According to r²SCAN, PtTh2N2 in P-3m1, no. 164 has a unit cell volume (Z = 1) of 98.40 Å³.
According to vdW-DF-cx, Ba2SrZn3O6 in C2, no. 5 has a unit cell volume of 389.4 Å³ and a number of atoms in the cell of 24.
According to r2SCAN+rVV10, VSe2Br2 in P-1, no. 2 has a volume of the unit cell (Z = 2) of 251.3 Å³.
At the LDA level, V4ZnAlN2 in P-6m2, no. 187 shows a unit cell volume (Z = 1) of 89.10 Å³.
According to r2SCAN+rVV10, wurtzite HgTe in P63mc has a volume of the conventional unit cell of 139.1 Å³ and a number of formula units Z of 2.
According to r²SCAN, Ti4VN3 in C2/m, no. 12 has a unit cell volume of 361.9 Å³ and a number of atoms in the cell of 32.
According to r²SCAN, CaC2-I in I4/mmm has a cell volume V (Z = 2) of 96.07 Å³.
According to vdW-DF3-opt2, MoTe2 (molybdenum(IV) telluride) in P-6m2, no. 187 has a cell volume V of 83.78 Å³, a number of formula units Z of 1 and a volume per atom of 27.93 Å³.